At the PBEsol+DMFT level, SnZnAuRu (F-43m, no. 216) shows a Sommerfeld constant of 10.084 mJ/(mol K²).

At the DFT-r2SCAN level, Bi3IrO7 (Cmcm) shows an E above hull of 32 meV per atom, a crystal binding energy relative to isolated atoms of 4.22 eV per atom, a D(E$_{F}$) of 0.26 per eV per atom, an unrenormalised electronic heat capacity coefficient of 6.7 mJ/(mol K²), a ρ of 10.03 g/cc and an E$_{form}$ (SOC) of -1.019 eV per atom.

At the PBEsol+DMFT level, Co$_{4}$Ca$_{2}$Si$_{2}$GeSb (Amm2, no. 38) shows a Sommerfeld constant of 18.32 mJ/(mol K²).

At the DFT-r2SCAN level, ScZr2Rh5 (Pbam) shows an E above hull of 12 meV per atom, a crystal binding energy relative to isolated atoms of 6.20 eV per atom, a D(E$_{F}$) of 0.64 per eV per atom, an unrenormalised electronic heat capacity coefficient of 12.08 mJ/(mol K²) and a ρ of 9.57 g/cc.

According to DFT-r2SCAN, GaIn$_{5}$Ag$_{6}$ (Immm, no. 71) has an E above hull of 81 meV per atom, a crystal binding energy relative to isolated atoms of 2.64 eV per atom, a D(E$_{F}$) of 0.29 per eV per atom, an unrenormalised electronic heat capacity coefficient of 8.2 mJ/(mol K²) and a ρ of 8.98 g/cc.

According to PBEsol+DMFT, Al$_{7}$Ru (P4/mmm, no. 123) has a Sommerfeld constant of 7.728 mJ/(mol K²).

At the PBEsol+DMFT level, Ni$_{3}$IrV$_{4}$ (R-3m, no. 166) (at a pressure of 6 GPa) shows a Sommerfeld constant of 46.168 mJ/(mol K²).

According to PBEsol+DMFT, WNbB (Cmcm, no. 63) has a Sommerfeld constant of 2.484 mJ/(mol K²).

According to PBEsol+DMFT, IrTiAs (P-62m, no. 189) has a Sommerfeld constant of 7.164 mJ/(mol K²).

According to PBEsol+DMFT, Fe$_{3}$MnHf$_{4}$ (P4/mmm, no. 123) (at a pressure of 2 GPa) has a Sommerfeld constant of 19.064 mJ/(mol K²).

At the DFT-r2SCAN level, ZnCuY$_{2}$As$_{2}$O$_{2}$ (P-4m2, no. 115) shows a vibrational entropy at 50 K of 28.0 J/(mol K), a vibrational entropy at 100 K of 83.2 J/(mol K), a vibrational entropy at 200 K of 176.0 J/(mol K), a vibrational entropy at 298 K of 243.2 J/(mol K), a vibrational entropy at 600 K of 374.4 J/(mol K) and a vibrational entropy at 1000 K of 473.6 J/(mol K).

At the DFT-r2SCAN level, Ir$_{6}$Ru$_{5}$Co (Immm, no. 71) shows an E above hull of 40 meV per atom, a crystal binding energy relative to isolated atoms of 6.59 eV per atom, a D(E$_{F}$) of 0.88 per eV per atom, an unrenormalised electronic heat capacity coefficient of 24.8 mJ/(mol K²), a ρ of 17.36 g/cc and an E$_{form}$ (SOC) of -0.012 eV per atom.